{"compound": "La3HgO2", "space_group": "Immm, No. 71", "method": "anisotropic Eliashberg theory in r2SCAN", "superconducting transition temperature from anisotropic Eliashberg theory with the r2SCAN functional [K]": 1.0}
{"compound": "Y3HgS", "space_group": "Pnma, No. 62", "method": "anisotropic Eliashberg theory in r2SCAN", "superconducting transition temperature from anisotropic Eliashberg theory with the r2SCAN functional [K]": 0.0}
{"compound": "LaCuO3", "space_group": "R-3c", "method": "anisotropic Eliashberg theory in r2SCAN", "superconducting transition temperature from anisotropic Eliashberg theory with the r2SCAN functional [K]": 0.6}